Calculated properties

We ran r²SCAN on Zr13Fe2 [P-1] and found that its density of electronic states at εF is 1.07 per eV per atom.